DFT-r2SCAN predicts that Cu1 La2 Pt3 Si4 in P-4m2, #115 has an absolute value of the nuclear quadrupole coupling constant of copper of 3.66 MHz and a maximum copper nuclear quadrupole resonance (NQR) frequency of 1.83 MHz.
DFT-r2SCAN predicts that Ga5 Sr6 in Immm, #71 has a net spin moment of 0.09 μB per atom.
DFT-r2SCAN gives Ge1 Li2 S4 Zn1 in Pc, #7 (remark: signs depend on the cell's orientation) an electro-optical coefficient r23 of 0.13 pm/V, an electro-optical coefficient r33 of 0.07 pm/V, an electro-optical coefficient r51 of 0.04 pm/V and an electro-optical coefficient r42 of 0.03 pm/V.
r2SCAN with HSE06 band edges gives F on Se's site in Hf2N2Se in P63/mmc a (+1/0) charge transition level above the VBM of 1.46 eV and a (+1/0) charge transition level below the CBM of 0.01 eV.
DFT-PBEsol predicts that As1 Ca2 F1 in Pmmn, #59 has a direction-averaged hole mass m_h (harmonic mean) of 0.303 m₀, a G_Hill of 31.22 GPa, a Young's modulus E in the Hill approximation of 78.67 GPa, a maximum zone-centre vibrational frequency of the computational cell of 320.9 1/cm, a polycrystalline Poisson's ratio ν (Hill average) of 0.260 and a longitudinal sound velocity v_l (polycrystalline) of 5.388 km s⁻¹.
r2SCAN + SOC predicts that C13H19ClGeN2 in P-1, #2 has a valence-band spin splitting of 0.00 meV, a VB spin-splitting coefficient α of 0.00 eV Å, a conduction band spin-splitting energy of 0.00 meV and a conduction-band spin-splitting coefficient α of 0.00 eV Å.
r2SCAN+rVV10 predicts that Ba1 In2 Mg2 in I4/mmm, #139 has a net spin moment of 0.00 μB per atom.
r2SCAN+rVV10 gives glassy IZO (In:Zn = 90:10) (remark: a learned potential made the glass) an electronic dielectric constant of 4.49 and a static dielectric constant (electronic + ionic) of 16.9.
r2SCAN+rVV10 with HSE06 band edges predicts that Fm-3m Cu(111) on P63mc CdBr2(0001) [4H polytype] (remark: this method failed a lab check: a barrier's change between two metals on one substrate) has an electron injection barrier of 0.247 eV and a hole injection barrier of 3.64 eV.
DFT-r2SCAN predicts that Ca4 H12 Mg1 Ni3 in Im-3m, #229 has a formation energy per atom of -0.43 eV atom⁻¹.
DFT-r2SCAN predicts that Mn4 Nb3 V1 in P4/mmm, #123 has an interband ε_2 at 0.5 eV of 55, an interband ε_2 at 0.75 eV of 39, an interband ε_2 at 1 eV of 35, an interband ε_2 at 1.25 eV of 33, an interband ε_2 at 1.5 eV of 35 and an interband ε_2 at 2 eV of 32.
r2SCAN+rVV10 predicts that Br6 Ca1 Cl6 Cr3 Cs3 Rb1 in R-3, #148 has a volume of 28.7 Å³/atom.